Simulation summary

| Formula | Space group | Method | Static ε_r |
|---|---|---|---|
| SrAg₂P₄O₁₂ | P4/nbm, #125 | DFT-r2SCAN | 7 |